DFT results

HSE06 run on HfSiO4 (space group I41/amd), Zr migration by the interstitial mechanism, zircon-type, charge +4 finished: migration barrier (along [0 0 1]) = 1.47 eV
r2SCAN+rVV10 run on AuSn2GeTe4 (space group P2/m) finished: states at the Fermi level per eV per atom of its element (Te 5p) = 0.28
r2SCAN run on V2Re (space group P-3m1) finished: shear modulus = 107 GPa, Young's modulus = 283 GPa
HSE06 run on wurtzite GaN (space group P6_3mc), scandium–magnesium defect pair (Sc(Ga)–Mg(Ga)) finished: binding energy (positive if they attract) (Fermi level at the valence band's top) = 0.02 eV, binding energy (positive if they attract) (Fermi level at mid-gap) = 0.01 eV, binding energy (positive if they attract) (Fermi level at the conduction band's bottom) = 0.01 eV, binding energy (positive if they attract) (between neutral defects) = 0.02 eV